Within r2SCAN+rVV10, amorphous Zn$_{19.5}$In$_{8.5}$Ga$_{7.2}$Si$_{7.2}$O$_{57.5}$ (remark: a learned potential made the glass) is found to have a harmonic specific heat at 100 K of 0.217 J/(g K), a harmonic specific heat at 150 K of 0.310 J/(g K), a harmonic specific heat at 200 K of 0.383 J/(g K), a harmonic specific heat at 250 K of 0.437 J/(g K), a harmonic specific heat at 300 K of 0.479 J/(g K) and a harmonic specific heat at 400 K of 0.534 J/(g K).

amorphous Ti$_{10.5}$Ga$_{10.2}$Ge$_{7.4}$Si$_7$O$_{65}$ was studied in r2SCAN+rVV10 (remark: a learned potential made the glass), where its harmonic specific heat at 500 K equals 0.712 J/(g K) and its harmonic specific heat at 600 K equals 0.745 J/(g K).

Within r2SCAN+rVV10, amorphous Nb$_{22.1}$Bi$_9$O$_{68.8}$ (remark: a learned potential made the glass) is found to have a harmonic specific heat at 500 K of 0.441 J/(g K) and a harmonic specific heat at 600 K of 0.455 J/(g K).

amorphous Al$_{20.6}$Si$_{19.8}$O$_{37.5}$N$_{22}$ was studied in r2SCAN+rVV10 (remark: a learned potential made the glass), where its harmonic specific heat at 500 K equals 0.987 J/(g K) and its harmonic specific heat at 600 K equals 1.05 J/(g K).

amorphous germanium-arsenic-selenium (13 at.% Ge, 15 at.% As and 72 at.% Se) was studied in r2SCAN+rVV10 (remark: a learned potential made the glass), where its harmonic specific heat at 100 K equals 0.221 J/(g K), its harmonic specific heat at 150 K equals 0.264 J/(g K), its harmonic specific heat at 200 K equals 0.286 J/(g K), its harmonic specific heat at 250 K equals 0.298 J/(g K), its harmonic specific heat at 300 K equals 0.304 J/(g K) and its harmonic specific heat at 400 K equals 0.312 J/(g K).

Within r2SCAN+rVV10, amorphous Si$_{35.6}$Al$_{1.9}$O$_{39.4}$N$_{23.1}$ (remark: a learned potential made the glass) is found to have a harmonic specific heat at 500 K of 0.966 J/(g K) and a harmonic specific heat at 600 K of 1.03 J/(g K).

amorphous Zr53Al36Ta11 oxide was studied in r2SCAN+rVV10 (remark: a learned potential made the glass), where its harmonic specific heat at 100 K equals 0.170 J/(g K), its harmonic specific heat at 150 K equals 0.274 J/(g K), its harmonic specific heat at 200 K equals 0.360 J/(g K), its harmonic specific heat at 250 K equals 0.426 J/(g K), its harmonic specific heat at 300 K equals 0.476 J/(g K) and its harmonic specific heat at 400 K equals 0.540 J/(g K).

amorphous iron-nickel-hafnium (46 at.% Fe, 38 at.% Ni and 16 at.% Hf) was studied in DFT (r2SCAN) (remark: a learned potential made the glass), where its harmonic specific heat at 500 K equals 0.318 J/(g K) and its harmonic specific heat at 600 K equals 0.320 J/(g K).